{"formula": "ordered GaSe0.75S0.25", "sg": "P63mc", "case": "n-type carriers", "xc": "r2SCAN with spin–orbit coupling", "Seebeck coefficient (1e+18 cm⁻³ doping, 300 K) [uV/K]": -515, "Seebeck coefficient (1e+19 cm⁻³ doping, 300 K) [uV/K]": -319, "Seebeck coefficient (1e+20 cm⁻³ doping, 300 K) [uV/K]": -144, "Seebeck coefficient (1e+21 cm⁻³ doping, 300 K) [uV/K]": -47}